We ran r2SCAN+rVV10 with HSE06 band edges on I-42d CuGaS2(110) on F-43m BeSe(110) (remark: this method missed its lab check) and found that its ΔEc (CuGaS2 relative to BeSe) is -0.75 eV.
When Ru5GeSi4 (#123) is calculated with DFT-r2SCAN, the mean imaginary part of the interband dielectric function from 800 to 2500 nm is 14.
We ran r2SCAN+rVV10 on calcium yttrium selenide (Ca3YSe4) (#65) and found that its daylight transmittance of a 10 nm film is 93 %, its width of the hyperbolic region is 0.00 eV and its mean imaginary part of the interband dielectric function from 800 to 2500 nm is 0.67.
When strontium magnesium gold germanide (SrMgAu2Ge2) (#164) is calculated with DFT-r2SCAN, the ΔHf is -0.5 eV atom⁻¹.
When Ca7SBr12 (#148) is calculated with r2SCAN+rVV10, the S 3p PDOS per atom integrated over occupied states is 5.5, the sulfur 3p band centre (filled states only, valence band top at zero) is -0.66 eV, the Br 4p PDOS per atom integrated over occupied states is 5.7 and the bromine 4p band centre (filled states only, valence band top at zero) is -1.17 eV.
When Sc6Mg2ON (#225) is calculated with DFT-r2SCAN, the reflectance trough wavelength is 460 nm and the reflectivity at the dip is 38 %.
We ran DFT-r2SCAN on the Fe-Ni-Sn compound Fe4Ni15Sn (#123) and found that its average QTAIM charge of Fe is 0.53 e, its average QTAIM charge of Ni is -0.18 e and its average QTAIM charge of Sn is 0.55 e.
We ran DFT-r2SCAN on the La-Mg-Rh compound La3Mg7Rh4 (#12) and found that its ε2^inter(3 eV) is 12 and its ε2^inter(5 eV) is 5.1.
We ran DFT-HSE06 on NaSrTiTaN4 (#129) and found that its theoretical energy gap is 1.3 eV.
When the (211) surface of Zr3Ir (I-42m) is calculated with DFT-r2SCAN, the surface energy σ is 1.9 J/m^2.
We ran DFT-r2SCAN on a neutral titanium monovacancy (V_Ti) in brookite titanium dioxide (μ_Ti at the Ti-rich limit) and found that its formation enthalpy is 13.8 eV.
When a (11-21)-oriented surface of lanthanum manganese copper phosphide (La2Mn3Cu9P7) (#174) is calculated with DFT-r2SCAN, the surface energy σ is 1.1 J/m^2.
We ran MS2 on MAX-phase V2GeC and found that its net spin moment is 0.0 μ_B/atom.
We ran r2SCAN with HSE06 band edges on substitutional vanadium on the zinc site in Ba3SrZn2W2O12 (#160) (position 3a, x/a = 0, y/b = 0, z/c = 0.12) (remark: further charges may be stable) and found that its transition level ε(2+/3+) measured from the VBM is 2.71 eV, its transition level ε(2+/3+) measured down from the CBM is 1.78 eV, its transition level ε(+/2+) measured from the VBM is 2.95 eV, its transition level ε(+/2+) measured down from the CBM is 1.54 eV, its transition level ε(0/+) measured from the VBM is 3.27 eV and its transition level ε(0/+) measured down from the CBM is 1.22 eV.
When yttrium gallium aluminum nitride (YGa3Al2N6) (#115) is calculated with HLE16, the theoretical energy gap is 2.5 eV.
We ran DFT-r2SCAN on the Np-Al compound NpAl2 (#227) and found that its maximum local spin magnetic moment μ_spin within a sphere is 3.84 μ_B. Measurements on NpAl2 (Fd-3m) find an ordered moment of 1.6 μB (MgCu2 type, for Np).